Calculations on cubic AsRuTa (space group F-43m) with r2SCAN with HSE06 band edges yield a p type limit above valence band of -0.06 eV and a n type limit below conduction band of -0.13 eV.
Calculations on triclinic S$_3$Sc$_2$ (space group P-1) with r2SCAN with HSE06 band edges yield a p type limit above valence band of 0.69 eV and a n type limit below conduction band of -0.19 eV.